First-principles data

TaFe2Te3 (space group P2_1/m), at T = 600 K
functional: r2SCAN+rVV10
median group velocity vg of the heat carriers in the direction of maximum thermal conductivity: 1.5 km/s
median lifetime of phonons carrying heat along the best-conducting direction: 13 ps

La4N2S3 (space group C2/m), at T = 300 K
functional: r2SCAN+rVV10
median group speed of heat-carrying modes in the direction of poorest heat conduction: 1.6 km/s
median phonon scattering time for heat-carrying modes in the direction of poorest heat conduction: 21 ps

rhombohedral CrBr3, at T = 300 K
functional: r2SCAN+U+rVV10
median group speed of heat-carrying modes in the direction of poorest heat conduction: 1.2 km/s
median phonon scattering time for heat-carrying modes in the direction of poorest heat conduction: 23 ps

BaAl2S4 (space group I422), at 600 K
functional: r2SCAN+rVV10
median group velocity vg of the heat carriers in the direction of maximum thermal conductivity: 2.9 km/s
median lifetime of phonons carrying heat along the best-conducting direction: 1.9 ps

ZrSeS (space group P3m1), at T = 300 K
functional: r2SCAN+rVV10
median group velocity vg of the heat carriers in the direction of maximum thermal conductivity: 2.5 km/s
median lifetime of phonons carrying heat along the best-conducting direction: 16 ps

CuBa2O2F2 (space group I4/mmm), at T = 300 K
functional: r2SCAN
median group speed of heat-carrying modes in the direction of poorest heat conduction: 1.9 km/s
median phonon scattering time for heat-carrying modes in the direction of poorest heat conduction: 8.2 ps